## tetragonal Cs₂InGaO₄ (I4̄, No. 82)
HSE06 results
cell volume V: 312.0 Å³
number of formula units Z: 2

## tetragonal Mg₂Co₂Si (P4/mbm, No. 127)
PBEsol results
cell volume V (10 atoms): 139.2 Å³

## cubic MnPt₂Al (Fm3̄m, No. 225)
PET-OMat-S (machine-learned potential) results
cell volume V: 237.5 Å³
number of formula units Z: 4

## trigonal Sc₂MnRu₂Sn (P3̄m1, No. 164)
r2SCAN results
cell volume V (Z = 1): 100.3 Å³

## orthorhombic Gd₄O₅ (Immm, No. 71)
r2SCAN results
cell volume V (18 atoms): 258.3 Å³
volume per atom: 14.35 Å³

## tetragonal K₃W₂Co₄As₆ (I4̄m2, No. 119)
r2SCAN results
cell volume V: 615.3 Å³
number of atoms in the cell: 30

## tetragonal BaAu₂GaAl (I4̄m2, No. 119)
r2SCAN results
cell volume V (10 atoms): 232.6 Å³

## Zr3SiS (Cmcm)
MACE-MPA-0 (machine-learned potential) results
cell volume V (Z = 4): 384.6 Å³

## tetragonal lutetium nickel borocarbide (I4/mmm, No. 139)
BLYP results
cell volume V: 131.9 Å³
number of formula units Z: 2
volume per atom: 10.99 Å³

## monoclinic AgGaSe₂O₈ (C2/m, No. 12)
r2SCAN results
cell volume V: 319.7 Å³
number of formula units Z: 2

## WC-type CrC (P-6m2)
PBE results
cell volume V (Z = 1): 16.61 Å³

## Fe4Co2PtNi3 (Amm2)
PET-OMat-S (machine-learned potential) results
cell volume V: 233.9 Å³
number of formula units Z: 2

## MgNiH2 (P4/mmm)
PBE results
cell volume V: 35.26 Å³
number of atoms in the cell: 4
volume per atom: 8.814 Å³

## CaFe2Ni3 (P6/mmm)
r2SCAN results
cell volume V (Z = 1): 85.14 Å³

## HfScMn4Al8 (P4/mmm)
rVV10 results
cell volume V (Z = 1): 211.4 Å³

## Rb4HgSb2 (R-3m)
PET-OMAD-S+D3(BJ) (machine-learned potential) results
cell volume V (hexagonal axes): 929.6 Å³
number of formula units Z: 3

## tetragonal SrAlSi (I4₁md, No. 109)
PET-MAD-S 1.6 (machine-learned potential) results
cell volume V: 290.1 Å³
number of atoms in the cell: 12

## monoclinic barium hexaselenohypodiphosphate (P2₁/c, No. 14)
r2SCAN results
cell volume V: 592.8 Å³
number of atoms in the cell: 20

## rhombohedral Zn₃CdSTe₃ (R3m, No. 160)
HSE06 results
cell volume V (hexagonal axes): 671.3 Å³
number of formula units Z: 3

## orthorhombic TiNiP (Pnma, No. 62)
OFR2 results
cell volume V: 146.6 Å³
number of formula units Z: 4

## rhombohedral Li₂ZrTeO₆ (R3, No. 146)
PBE0 results
cell volume V (hexagonal axes): 319.5 Å³
number of formula units Z: 3

## triclinic RuP₃ (P1̄, No. 2)
r2SCAN+D3(BJ) results
cell volume V: 241.4 Å³
number of atoms in the cell: 16
volume per atom: 15.09 Å³

## orthorhombic indium monotelluride (Immm, No. 71)
PBE results
cell volume V: 244.1 Å³
number of formula units Z: 4

## orthorhombic ordered Si₀.₅Ge₀.₅ (I2₁2₁2₁, No. 24)
PET-MAD-S 1.6 (machine-learned potential) results
cell volume V (16 atoms): 342.4 Å³
volume per atom: 21.40 Å³

## rhombohedral K₂SrCr₂O₈ (R3̄m, No. 166)
r2SCAN+rVV10 results
cell volume V (hexagonal axes, Z = 3): 566.3 Å³
volume per atom: 14.52 Å³

## Hf5Pd (P4/mmm)
LDA results
cell volume V: 117.4 Å³
number of atoms in the cell: 6
volume per atom: 19.56 Å³

## orthorhombic cesium molybdate (Fddd, No. 70)
HSE06 results
cell volume V (Z = 8): 1427 Å³

## monoclinic C₁₆H₁₂N₆Pd (P2₁/c, No. 14)
r2SCAN+rVV10 results
cell volume V (Z = 2): 691.6 Å³
volume per atom: 9.880 Å³

## Mg4CdFe3P16O48 (P-1)
r2SCAN+U results
cell volume V (72 atoms): 877.7 Å³

## trigonal HfNb₂Mo₃N₆ (P312, No. 149)
r2SCAN-L results
cell volume V (12 atoms): 127.7 Å³

## LaSc2ZnN (P4/mmm)
MACE-MPA-0 (machine-learned potential) results
cell volume V (5 atoms): 100.5 Å³

## Hf2Ti2Nb3 (R-3m)
r2SCAN results
cell volume V (hexagonal axes): 401.1 Å³
number of formula units Z: 3
volume per atom: 19.10 Å³